First-principles data

| formula | symmetry | system | theory | result |
|---|---|---|---|---|
| CaRu2SiC | Cmcm | - | r²SCAN | Re(ε) at 633 nm 0.66; imaginary part of the dielectric function at 633 nm 12 |
| Ag$_{2}$CuNpO$_{6}$ | C2/m, monoclinic | - | r2SCAN+U | 4d orbital population per Ag atom (occupied states) 9.7; Ag 4d-band center vs. E$_{F}$ (occupied states) -2.17 eV; 3d orbital population per Cu atom (occupied states) 9.1; Cu 3d-band center vs. E$_{F}$ (occupied states) -4.27 eV; 6d orbital population per Np atom (occupied states) 1.8; Np 6d-band center vs. E$_{F}$ (occupied states) -4.61 eV |
| Ga$_{7}$Pt$_{3}$ | Im$\bar{3}$m, cubic | - | isotropic Eliashberg theory in r2SCAN | T$_{c}$ obtained from the isotropic Eliashberg equations with the r²SCAN functional 0.0 K |
| CuFe$_{2}$IO$_{6}$ | R3, rhombohedral | - | HSE06 | min. optical phonon freq. at Γ (imag. as negative) 52.27 1/cm |
| Sc2IrAl3 | P63/mmc | - | r²SCAN | net spin magnetic moment including spin–orbit interaction 0.12 μB per formula unit |
| Al$_{2}$As$_{2}$Sr | P6$_{3}$/mmc, hexagonal | V$_{\mathrm{As}}$[0], As-rich | r²SCAN | defect formation energy (no ionic relaxation) 4.32 eV; net moment change 1 μ_B |
| Co$_{2}$O$_{7}$PV | Cm, monoclinic | - | r2SCAN+U | ΔE$_{hull}$ 9 meV/atom; mass density 4.14 g/cm3 |
| PbSb2O6 | P-31m | holes | r2SCAN with spin–orbit coupling | max. power factor/τ (Seebeck magnitude ≥ 100 μV/K, T = 600 K) 25 ×10¹⁰ W/(m K² s) |
| C$_{17}$H$_{12}$FNO | P$\bar{1}$, triclinic | - | r2SCAN+rVV10 | density-of-states mass of conduction electrons 7.9 mₑ; electron effective density of states (Nc) at 300 K 5.6e+20 cm^-3; energy difference between the first and second conduction bands 0.00 eV; effective mass of a hole (m*$_{h}$) 3.6 mₑ; density of states effective mass of holes 4.8 mₑ; valence-band effective DOS at 300 K 2.6e+20 cm^-3 |
| CaF$_{6}$Se | R$\bar{3}$, rhombohedral | - | r2SCAN shifted to the HSE06 gap | n(0) 1.61; high-frequency relative permittivity 2.60; n(589 nm) 1.64; birefringence in the long-wavelength limit 0.008; 589 nm birefringence 0.008; V$_{d}$ 33 |
| CdGaY | P6$_{3}$mc, hexagonal | at 4 GPa | r2SCAN+SOC | DOS within ~0.2 eV of E$_{F}$ 0.134 states/eV per atom |
| AsBi$_{3}$O$_{7}$ | P$\bar{1}$, triclinic | - | r²SCAN | mean atoms-in-molecules (AIM) basin volume for Bi 19.1 Å3; mean atoms-in-molecules (AIM) basin volume for As 6.2 Å3; mean atoms-in-molecules (AIM) basin volume for O 13.3 Å3 |
| Cr$_{5}$InV$_{6}$ | Immm, orthorhombic | - | r²SCAN | ΔH$_{f}$ 0.11 eV per atom |
| Br$_{4}$Cl$_{3}$IRb$_{8}$ | R$\bar{3}$m, rhombohedral | - | HSE06 | theoretical VBM–CBM gap 5.32 eV |
| CsCu$_{4}$Se$_{3}$ | P4/mmm, tetragonal | - | r²SCAN | shortest Cu–Se distance 2.42 Å; shortest Cs–Se distance 3.67 Å |
| Co$_{3}$Hf$_{4}$Mn | Im$\bar{3}$m, cubic | - | r2SCAN+rVV10 | mean atomic volume 15.6 Å³/atom |
| Na2CuHgF8 | P-1 | - | r²SCAN | local magnetic moment on Hg 0.33 μ_B |
| Ca3Sb2S4Te2 | R-3m | - | HSE06 | theoretical lowest direct bandgap 1.550 eV |
| Cs$_{4}$P$_{2}$PdSe$_{8}$ | P2$_{1}$/c, monoclinic | - | r2SCAN+rVV10 | ΔE$_{hull}$ 0.0 meV/atom; energy of cohesion 3.31 eV per atom; mass density 4.44 g/cm3 |
| MoW | Cmm2, orthorhombic | +3% biaxial strain in the (001) plane, other dimensions held | PET-OMat-S (machine-learned potential) | E$_{strain}$ 51.54 meV/atom; mean biaxial stress (tension positive) 16.04 GPa |
| AsGa$_{2}$In$_{2}$Sb$_{3}$ (11$\bar{2}$0) | P3m1, trigonal | 4.4 Å film | LDA | surface EA 3.88 eV |
| As$_{4}$Au$_{2}$Ba$_{3}$Zn$_{2}$ | P$\bar{3}$m1, trigonal | -1.5% uniaxial strain along [1-100] | BEEF-vdW | min. optical phonon freq. at Γ (imag. as negative) 31.04 1/cm |
| In$_{3}$Sn$_{8}$Sr$_{3}$ | Immm, orthorhombic | - | r²SCAN | Re(ε) at 633 nm -12; imaginary part of the dielectric function at 633 nm 25 |
| Ag$_{2}$Ba$_{3}$S$_{4}$ | C2/m, monoclinic | - | r2SCAN+rVV10 shifted to the HSE06 gap | principal index of refraction at λ = 589 nm with vibration direction 19° from c 2.49; refractive index n$_{b}$ at 589 nm 2.52; principal refractive index at 589 nm (15° from a) 2.56 |